Calculated properties

rhombohedral Mo$_{2}$CdC (No. 160) | PET-OMAD-S (machine-learned potential) | lowest optical phonon at the zone centre (negative if imaginary): 74.02 cm⁻¹
YIn2ScO6 (P1), on the lattice of La2YScO6 | PBEsol | lowest optical phonon at the zone centre (negative if imaginary): 52.25 cm⁻¹ | mean electronic relative permittivity: 5.035 | long-wavelength refractive index (mean over directions): 2.244
LaRh2B2C (I4/mmm), on the lattice of LaRh2B2N | PBEsol | lowest optical phonon at the zone centre (negative if imaginary): 114.8 cm⁻¹
orthorhombic V$_{6}$WMo (No. 38) | PBEsol | lowest optical phonon at the zone centre (negative if imaginary): 152.9 cm⁻¹ | electron-phonon coupling constant λ: 0.704 | electrons' mean free path at 300 K: 3.302 nm
rhombohedral gallium mononitride (GaN) (No. 160), at p = 7.5 GPa | PBEsol | lowest optical phonon at the zone centre (negative if imaginary): 86.14 cm⁻¹ | mean electronic relative permittivity: 5.777 | long-wavelength refractive index (mean over directions): 2.404 | birefringence (extraordinary less ordinary index): 0.017; vs observed: GaN (hexagonal, P63mc) at ambient pressure: electronic permittivity = 5.35 (298 K); GaN (wurtzite, P63mc) at ambient pressure: refractive index = 2.35 (at 1000 nm)
TaMo5 (P2/m), +1% uniaxial strain along [100] | CHGNet 0.3.0 (machine-learned potential) | lowest optical phonon at the zone centre (negative if imaginary): 61.84 cm⁻¹
orthorhombic WRh (No. 51), -1.2% equibiaxial strain in (010) | PET-OMat-S (machine-learned potential) | lowest optical phonon at the zone centre (negative if imaginary): 105.1 cm⁻¹
monoclinic CrPt$_{2}$Ni$_{2}$ (No. 12), using the WPt$_{2}$Ni$_{2}$ cell parameters | PBEsol | lowest optical phonon at the zone centre (negative if imaginary): 122.5 cm⁻¹
monoclinic Ge$_{2}$SSe$_{3}$ (No. 8), -2.4% equibiaxial strain in (001) | r2SCAN+D3(BJ) | lowest optical phonon at the zone centre (negative if imaginary): 58.27 cm⁻¹
monoclinic PdAu$_{4}$Sn (No. 12), +1.5% equibiaxial strain in (010) | r2SCAN | lowest optical phonon at the zone centre (negative if imaginary): 31.01 cm⁻¹
hexagonal burnt lime (CaO) (No. 194), under biaxial strain of +1.5% in the (0001) plane, other dimensions fixed | r2SCAN+D4 | lowest optical phonon at the zone centre (negative if imaginary): 176.1 cm⁻¹ | mean electronic relative permittivity: 3.583 | long-wavelength refractive index (mean over directions): 1.893 | birefringence (extraordinary less ordinary index): 0.021; vs observed: unstrained CaO (NaCl type, Fm-3m): electronic permittivity = 3.28, refractive index = 1.84 (average over various wavelengths)
Rb2HgSiSe4 (I-42m) | PET-OMat-S (machine-learned potential) | lowest optical phonon at the zone centre (negative if imaginary): 34.70 cm⁻¹
rhombohedral BaSr$_{2}$Ga$_{4}$O$_{9}$ (No. 155) | PBEsol | lowest optical phonon at the zone centre (negative if imaginary): -143.2 cm⁻¹ | mean electronic relative permittivity: 4.501 | long-wavelength refractive index (mean over directions): 2.122 | birefringence (extraordinary less ordinary index): 0.045
tetragonal NbNi (No. 129) | AM05 | lowest optical phonon at the zone centre (negative if imaginary): 164.1 cm⁻¹
In3GaP2Sb2 (C2/m) | HSE06 | lowest optical phonon at the zone centre (negative if imaginary): -66.65 cm⁻¹
rhombohedral CaLa$_{2}$Ir (No. 160), at p = 2 GPa | PET-OMat-S (machine-learned potential) | lowest optical phonon at the zone centre (negative if imaginary): 65.07 cm⁻¹
orthorhombic KHfF$_{5}$ (No. 71) | SevenNet-0 (machine-learned potential) | lowest optical phonon at the zone centre (negative if imaginary): -27.27 cm⁻¹
trigonal MoSiGe (No. 153), -0.75% equibiaxial strain in (0001) | r2SCAN | lowest optical phonon at the zone centre (negative if imaginary): 156.0 cm⁻¹
orthorhombic Al$_{3}$Ni$_{2}$ (No. 71), -2% equibiaxial strain in (100) | r2SCAN | lowest optical phonon at the zone centre (negative if imaginary): 104.6 cm⁻¹
monoclinic Cd$_{2}$Sn$_{3}$O$_{8}$ (No. 12), at p = 3 GPa | r2SCAN | lowest optical phonon at the zone centre (negative if imaginary): 102.7 cm⁻¹ | mean electronic relative permittivity: 3.955 | long-wavelength refractive index (mean over directions): 1.989
chalcopyrite BeSiN2 (I-42d) | PBEsol | lowest optical phonon at the zone centre (negative if imaginary): 429.1 cm⁻¹ | mean lattice thermal conductivity at 300 K: 188.1 W/(m K) | lattice thermal conductivity across the c axis at 300 K: 177.9 W/(m K) | lattice thermal conductivity along the c axis at 300 K: 208.4 W/(m K) | mean lattice thermal conductivity at 300 K with a single isotope of each element: 197.1 W/(m K)
orthorhombic MgZnO$_{2}$ (No. 21) | PBEsol | lowest optical phonon at the zone centre (negative if imaginary): 127.4 cm⁻¹ | mean lattice thermal conductivity at 300 K: 25.12 W/(m K) | mean lattice thermal conductivity at 300 K with a single isotope of each element: 26.60 W/(m K)
trigonal SrMn$_{2}$Bi$_{2}$ (No. 164), using the CaMn$_{2}$Bi$_{2}$ cell parameters | HSE06 | lowest optical phonon at the zone centre (negative if imaginary): 52.30 cm⁻¹
tetragonal Nb$_{2}$WMo (No. 123) | MACE-MPA-0 (machine-learned potential) | lowest optical phonon at the zone centre (negative if imaginary): 124.0 cm⁻¹
orthorhombic Sc$_{2}$PdCuAl$_{4}$ (No. 38) | PBEsol | lowest optical phonon at the zone centre (negative if imaginary): 126.7 cm⁻¹ | electron-phonon coupling constant λ: 0.261 | electrons' mean free path at 300 K: 10.77 nm
Mg2LaCuP3 (P63/mmc) | HSE06 | lowest optical phonon at the zone centre (negative if imaginary): 24.81 cm⁻¹
tetragonal Si$_{5}$C$_{4}$Ge (No. 119) | PBEsol | lowest optical phonon at the zone centre (negative if imaginary): 100.9 cm⁻¹
monoclinic ZnHgSe$_{2}$ (No. 8), uniaxial strain ∥ [001]: +1% | r2SCAN | lowest optical phonon at the zone centre (negative if imaginary): 16.74 cm⁻¹
trigonal TiMo$_{3}$C$_{2}$P$_{2}$ (No. 156) | HSE06 | lowest optical phonon at the zone centre (negative if imaginary): 105.5 cm⁻¹
tetragonal Sc$_{3}$Ni$_{2}$Hg (No. 123), using the Sc$_{3}$Ni$_{2}$Zn cell parameters | HSE06 | lowest optical phonon at the zone centre (negative if imaginary): 71.90 cm⁻¹
cubic AgSeF$_{6}$ (No. 225), using the AgTeF$_{6}$ cell parameters | LDA | lowest optical phonon at the zone centre (negative if imaginary): 73.13 cm⁻¹
LaAlSeS (Pm), +1.6% biaxial strain in the (001) plane | PET-OMAD-S (machine-learned potential) | lowest optical phonon at the zone centre (negative if imaginary): 89.55 cm⁻¹